Computed values

compound	space group	system	method	remark	result
As2 Sn2 Ti1 Zr1	P4mm, tetragonal	lattice parameters set to TiZrSn2Sb2 values	DFT (r2SCAN)	-	average distance from each atom to its closest neighbor 2.808 Å; average of the 5 shortest interatomic distances from the As site 2.900 Å
Cl6 Ga1 K2 Ti1	P-1, triclinic	-	r2SCAN+U+rVV10	-	atomic volume 27 Å^3/atom
Ba2 Ge1 Sn1	Amm2, orthorhombic	(010) face, thickness t = 7.7 Å	DFT (LDA)	-	work function Φ 2.2 eV
Hg1 P1 Sb1	P3m1, trigonal	-	r2SCAN+rVV10	-	K0 38 GPa
Fe4 Hf3 Nb1	P4/mmm, tetragonal	-	DFT (r2SCAN)	-	density of states at the Fermi level with spin-orbit coupling 0.48 per eV per atom; cohesive energy per atom with spin-orbit coupling (SOC) 5.45 eV/atom
RbSb	P212121	-	r2SCAN+rVV10	-	net magnetization 0.0 μ_B/atom
ZnGa2GeN4	I-42m	Ni on Zn's site, in equilibrium with the phases into which the crystal would decompose	r2SCAN with HSE06 band edges	further charges may be stable	defect formation energy at the valence band maximum (q = +2) 2.48 eV; defect formation energy at the valence band maximum (q = +1) 1.56 eV; defect formation energy at the valence band maximum (q = 0) 2.66 eV; defect formation energy at the valence band maximum (q = -1) 5.82 eV
K2TiMoN4	Pca21	(010) surface	DFT (r2SCAN)	-	γ_surf 1.2 J m-2